LDA predicts that trigonal FeTaCSe₂ (P3m1) has an atomic volume of 14.9 Å³ per atom.
PBEsol gives triclinic SiCP₂ (P1) an atomic volume of 15.3 Å³ per atom.
r²SCAN gives orthorhombic Zr₂PdSi₂ (Immm) (6 GPa) an atomic volume of 16.4 Å³ per atom.
r2SCAN+rVV10 predicts that NaYbCl4 (P2/c) has an atomic volume of 26.0 Å³ per atom.
r²SCAN predicts that rhombohedral KGeP (R3m) has an atomic volume of 25.2 Å³ per atom.
r²SCAN gives trigonal ScTiSnN (P3̄m1) an atomic volume of 15.7 Å³ per atom.
r²SCAN predicts that orthorhombic LiAlP₄O₁₂ (Pbcn) has an atomic volume of 12.8 Å³ per atom.
r²SCAN gives cubic Fe₃Pd₁₃ (Im3̄m) an atomic volume of 14.5 Å³ per atom.